Calculated properties

Al with V in solid solution (600 K); r2SCAN; volume added per dissolved atom: -3.06 Å³